{"compound": "cubic Ra₂BiScO₆", "space_group": "Fm3̄m, cubic", "method": "r²SCAN", "mean Bader effective charge QB of Ra [e]": 1.62, "mean Bader effective charge QB of Bi [e]": 2.57, "mean Bader effective charge QB of Sc [e]": 2.10, "mean Bader effective charge QB of O [e]": -1.32}